Calculated properties

Formula, Symmetry, Theory, Remark, Result
Bi5 Ga1 Sr2, No. 107, r²SCAN+rVV10, -, unit cell volume 495.5 Å³; number of atoms in the cell 16; volume per atom 30.97 Å³
Pb1 Te2, No. 140, r²SCAN+rVV10, -, unit cell volume (Z = 4) 396.4 Å³
Sc5Co4Pd, P4/mmm, r²SCAN+rVV10, -, unit cell volume 153.1 Å³; number of atoms in the cell 10; volume per atom 15.31 Å³
HfIn5, Cmmm, DFT (PBEsol), -, unit cell volume (Z = 2) 275.1 Å³
O4 Pb1 Si1, No. 31, DFT-LDA, -, unit cell volume 126.5 Å³; number of atoms in the cell 12; volume per atom 10.54 Å³
Ac2 Ni3 O9, No. 197, r2SCAN meta-GGA, -, unit cell volume (56 atoms) 699.4 Å³
Ca1 O4 Sr1, No. 5, AM05, -, unit cell volume 166.1 Å³; number of formula units Z 2
As1 P1 Pd6 Pt2, No. 8, r2SCAN meta-GGA, -, unit cell volume (20 atoms) 312.2 Å³
C1 Cd3 N2 Ti9, No. 164, DFT (PBEsol), -, unit cell volume (15 atoms) 214.9 Å³
Mn1 O6 Sr2 Te1, No. 87, DFT (PBEsol), not the ground state, unit cell volume 255.7 Å³; number of atoms in the cell 20
Cd3Hg4STe6, R3m, PET-OMAD-S (machine-learned potential), -, "unit cell volume (hexagonal axes, 42 atoms) 1387 Å³"
Fe1 Li3 O5 Pd1, No. 11, r²SCAN+U, -, unit cell volume (20 atoms) 183.6 Å³
Ni1 O6 Sc1 Ti2, No. 146, r2SCAN meta-GGA, -, unit cell volume (hexagonal axes) 317.5 Å³; number of formula units Z 3
Rh6CuAl5, Cmmm, PET-MAD-S 1.6 (machine-learned potential), -, unit cell volume (Z = 2) 315.8 Å³
Ag2 In2 Mg1 Sr1, No. 164, r²SCAN+SOC, -, unit cell volume (6 atoms) 149.1 Å³
Ag3 Cu1 Ni2, No. 38, DFT (PBE), -, unit cell volume 174.8 Å³; number of atoms in the cell 12
HfZrTiTe6, Cm, rev-vdW-DF2, -, unit cell volume (18 atoms) 517.5 Å³
Nb1 P1, No. 109, SevenNet-l3i5 (machine-learned potential), -, unit cell volume (Z = 4) 129.0 Å³
Ni2 Sb2 Sr1 Ti1, No. 160, DFT (PBE), -, unit cell volume (hexagonal axes) 389.7 Å³; number of atoms in the cell 18
NiAs-type ScTe, No. 194, r²SCAN+rVV10, -, unit cell volume (Z = 2) 101.5 Å³
As1 Bi2 Te1, No. 166, r2SCAN meta-GGA, -, unit cell volume (hexagonal axes) 361.6 Å³; number of formula units Z 3
S3 Sb2, No. 166, PBE+D3(BJ), -, "unit cell volume (hexagonal axes, Z = 3) 354.7 Å³; volume per atom 23.65 Å³"
C12 Ge1 Si11, No. 157, r²SCAN+rVV10, -, unit cell volume 250.3 Å³; number of formula units Z 1; volume per atom 10.43 Å³
CaC2-type BaO2, -, r²SCAN+rVV10, -, unit cell volume (Z = 2) 97.92 Å³
MgLaCuGa2, I-4m2, PET-OMAD-S (machine-learned potential), -, unit cell volume (10 atoms) 197.7 Å³
Ag2 Al1 In1 O4, No. 1, DFT-LDA, -, unit cell volume 298.2 Å³; number of atoms in the cell 24; volume per atom 12.42 Å³
Cr1 N7 Ti5 Zr1, No. 160, SevenNet-l3i5 (machine-learned potential), -, unit cell volume (hexagonal axes) 411.0 Å³; number of formula units Z 3
Ca1 Mn2 Si2, No. 139, r2SCAN meta-GGA, -, unit cell volume (10 atoms) 175.8 Å³
Hg3 Mg1 S2 Se2, No. 35, DFT (PBEsol), -, unit cell volume 420.9 Å³; number of formula units Z 2; volume per atom 26.31 Å³
CH3Cl, Cmc21, r²SCAN+D3(BJ), -, unit cell volume 228.4 Å³; number of formula units Z 4
O6 Pb2 Sc1 Ta1, No. 123, SevenNet-0 (machine-learned potential), -, unit cell volume (10 atoms) 138.1 Å³
Cd3 Se2 Te1, No. 164, DFT (PBE), -, unit cell volume 151.9 Å³; number of atoms in the cell 6